Simulation summary

Crystal & Symmetry & System & Method & Result \\
\hline
Ti6VTe2 & P-62m & - & r2SCAN meta-GGA & net magnetic moment μ 0.33 μ_B/atom \\
Heusler FeCo2Ge & Fm-3m & Pt substituting for Ge, 12.5% Pt & r2SCAN meta-GGA & near-Fermi-level density of states (DOS, window half-width ≈ 0.4 eV) 0.343 states/eV per atom; spin polarization P close to the Fermi level -1.18 %; net spin magnetic moment per cell 47.29 Bohr magnetons; maximum spin magnetic moment on a single atom 3.119 Bohr magnetons \\